Within DFT-r2SCAN, PtSiS (space group P21) is found to have a volume of the conventional unit cell of 398.2 Å³ and a number of atoms in the cell of 24.
Cu2NiFe (space group R3m) was studied in DFT-r2SCAN, where its unit-cell volume (hexagonal axes, 12 atoms) equals 136.1 Å³.
Within DFT-r2SCAN, RuMg2LaSr (space group P4/mmm) is found to have a unit cell volume (Z = 1) of 147.3 Å³.
Ni3FeAg2O8 (space group R-3m) was studied in DFT-PBEsol, where its unit-cell volume (hexagonal axes, Z = 3) equals 436.7 Å³.